Calculated properties

Formula; Space group; System; Method; Remark; Result
Co2Ni5Al7; P2/m; +2.4% biaxial strain in the (010) plane, other dimensions held; LDA; -; calculated bandgap 0.00 eV
WTaCuAl5; P4/mmm; -; r²SCAN; -; cell volume per atom 14.9 Å^3/atom
hcp Cd; -; at 4 GPa; PBEsol; doubtful: the cell's symmetry or starting geometry may have kept it from a lower structure; lowest optical phonon frequency at Γ (imaginary shown as negative) 57.48 cm-1
SrAu; Cmcm; -; r²SCAN; -; "density 8.02 g/cm^3; energy above the convex hull of competing phases -33 meV/atom; cohesive energy per atom 3.43 eV atom⁻¹; total DOS at the Fermi energy 0.62 per eV per atom"
KTaTe2; R3m; element: Te; r2SCAN+rVV10, harmonic; -; RMS displacement of Te along one axis at 298 K (r2SCAN+rVV10) 0.086 angstrom
GeBi2Te4; R3m; 2D sheet, 2-layer stack; LDA; -; cleavage energy 0.37 J/m^2
YRh2Zn3; P6/mmm; -; r2SCAN+rVV10; -; cell volume per atom 16.3 Å^3/atom
Ga2AlP3; I-4m2; -; PBEsol; -; E_f -0.46 eV atom⁻¹